Computed values

Compound; Space group; Functional; Result
Ba5MnN5; C2/m; r2SCAN meta-GGA; magnetic moment per atom 0.00 μB per atom
ordered Ga₀.₅Al₀.₅Bi; I4̄2d, no. 122; r2SCAN+rVV10; "4s orbital population per Ga atom (occupied states) 1.2; centre of gravity of the occupied Ga 4s states with respect to the Fermi energy -6.60 eV; 4p orbital population per Ga atom (occupied states) 1.9; 3p orbital population per Al atom (occupied states) 1.9; 6s orbital population per Bi atom (occupied states) 1.6; centre of gravity of the occupied Bi 6s states with respect to the Fermi energy -11.35 eV"